DFT results

## AgCuO2 (space group C2/m, no. 12)
DFT (PBE) results
density: 6.27 g/cm^3
formation energy with respect to competing phases: 17 meV per atom
E_coh per atom: 3.42 eV per atom
DOS at E_F: 0.26 per eV per atom

## Tl2GeSe2 (space group R-3m)
r2SCAN+rVV10 results
density: 7.74 g/cm^3
formation energy with respect to competing phases: 116 meV per atom
E_coh per atom: 3.14 eV per atom
DOS at E_F: 0.03 per eV per atom

## Zn3PF3 (space group I4mm, no. 107)
r2SCAN+rVV10 results
density: 4.47 g/cm^3
formation energy with respect to competing phases: 56 meV per atom
E_coh per atom: 3.33 eV per atom

## γ-lead tetragermanate
DFT (r2SCAN) results
density: 5.97 g/cm^3
formation energy with respect to competing phases: 19 meV per atom
E_coh per atom: 4.87 eV per atom
observed: PbGe4O9 (otjisumeite): density = 5.77 g/cm³ (single crystal, calculated from X-ray cell)